{"formula": "tetragonal CoMnAs", "sg": "P4/nmm", "xc": "r2SCAN", "volume of the conventional unit cell [Å³]": 82.86, "number of formula units Z": 2}
{"formula": "cubic perovskite OsKO3", "xc": "r2SCAN", "volume of the conventional unit cell [Å³]": 58.52, "number of formula units Z": 1}
{"formula": "gamma′-vanadium pentoxide", "xc": "r2SCAN", "cell volume [Å³]": 385.8, "number of atoms in the cell": 28, "volume per atom [Å³]": 13.78}
{"formula": "monoclinic ZnCdMg2Se4", "sg": "Cm", "xc": "PBEsol", "volume of the unit cell (16 atoms) [Å³]": 410.4, "volume per atom [Å³]": 25.65}
{"formula": "perovskite yttrium manganite", "xc": "r2SCAN", "cell volume (Z = 4) [Å³]": 225.6, "volume per atom [Å³]": 11.28}
{"formula": "orthorhombic SnKScS4", "sg": "Imma", "xc": "PET-OMat-S (machine-learned potential)", "cell volume (28 atoms) [Å³]": 743.0}
{"formula": "delta′-dititanium nitride", "xc": "PBE", "unit cell volume [Å³]": 152.9, "number of atoms in the cell": 12, "volume per atom [Å³]": 12.74}
{"formula": "rhombohedral Al4ZnSb4S", "sg": "R3m", "xc": "PBEsol", "conventional cell volume (hexagonal axes, 30 atoms) [Å³]": 820.1, "volume per atom [Å³]": 27.34}